Simulation summary

compound & symmetry & case & theory & remark & result \\
\hline
L12 ScIr3 & Pm-3m & - & DFT (r2SCAN) & - & density 17.17 g/cm³; energy above competing phases 7 meV/atom; cohesive energy 6.99 eV/atom; states at Fermi level 1.07 per eV per atom \\
TiTa3 & Immm & under 8 GPa & PET-OMAD-S (machine-learned potential) & without LO-TO splitting & highest zone-center phonon 231 cm-1 \\
Rb3La2CeS6 & C2/m & - & r²SCAN+rVV10 & - & electron mass (normal to the ab plane) 0.91 m_e; electron mass (along a) 1.1 m_e; electron mass (along b) 1.1 m_e \\
GeSn4C & Cm & - & hybrid DFT (HSE06) & - & density of states within about 0.2 eV of the Fermi level 0.099 states/eV per atom; shear modulus (Hill average) 38.13 GPa; Young's modulus (Hill average) 95.36 GPa; Poisson's ratio (Hill average) 0.250; longitudinal speed of sound in a polycrystal 4.342 km/s; transverse speed of sound in a polycrystal 2.506 km/s \\
CaSO3 & R-3 & - & hybrid DFT (HSE06) & - & calculated band gap 6.4 eV \\
InBiS2(010) surface & C2/m & t_film = 9.3 Å & DFT (r2SCAN) & doubtful: the gap is so narrow that the bands may be crossed or inverted & calculated band gap 0.1 eV \\
Mn2Pd9In & P4/mmm & - & DFT (r2SCAN) & - & quadrupole coupling size (In) 3.88 MHz; highest NQR line (In) 0.646 MHz \\
C54 RuAl2 & - & under 8 GPa & HSE06@PBE & - & calculated smallest direct gap 1.824 eV \\
AlVMoO7(010) surface & Pnma & terminated by a half layer of O over a half layer of O, AlVMoO3, 2 O, 2 O and AlVMoO3, from the bulk band edges & DFT (r2SCAN) & - & surface electron affinity 6.2 eV \\
ordered Sr0.5Ca0.5InBr3 & R3 & - & r²SCAN+rVV10 & - & mean Bader charge (Sr) 1.59 e; mean Bader charge (Ca) 1.57 e; mean Bader charge (In) 0.75 e; mean Bader charge (Br) -0.78 e \\
ordered Sc2PSe0.5S0.5 & I-4m2 & - & DFT (r2SCAN) & - & unscreened plasma energy of free electrons 4.48 eV; least unscreened plasma energy over polarisations 3.53 eV; lowest plasmon 1.53 eV; width of clear window above plasmon 0.00 eV; sunlight absorbed by an opaque piece 55 %; daylight through a 10 nm film 58 % \\
Fm-3m PbS(100) on P42/mnm SnO2(100) & - & - & r²SCAN+rVV10 with HSE06 band edges & - & valence offset (film less substrate) 3.76 eV \\